Calculated properties

compound	symmetry	theory	result
Sr2NiWO6	I4/m	SevenNet-l3i5 (machine-learned potential)	conventional cell volume 256.0 Å³; number of formula units Z 2
orthorhombic Ca2RuZn2	No. 71	DFT-r2SCAN	conventional cell volume 215.6 Å³; number of formula units Z 2
rhombohedral MoNi3	No. 166	r2SCAN+rVV10	conventional cell volume (hexagonal axes) 142.6 Å³; number of formula units Z 3
LT-TiPtGe	-	PET-MAD-S 1.6+D3(BJ) (machine-learned potential)	conventional cell volume (12 atoms) 207.5 Å³
tetragonal Sc2V5Co6Sb7	No. 119	DFT-PBEsol	conventional cell volume (Z = 2) 678.4 Å³; volume per atom 16.96 Å³
orthorhombic NiRu5Al6	No. 71	DFT-r2SCAN	conventional cell volume (24 atoms) 313.0 Å³
hexagonal LiSnN	No. 186	vdW-DF3-opt1	conventional cell volume 89.97 Å³; number of atoms in the cell 6; volume per atom 15.00 Å³
tetragonal Zr2Sn	No. 129	DFT-r2SCAN	conventional cell volume 138.0 Å³; number of formula units Z 2